* Ba3Ge6O12N2 (P-3): r2SCAN meta-GGA mass-specific isochoric heat capacity at 298 K 0.400 kJ/(kg K)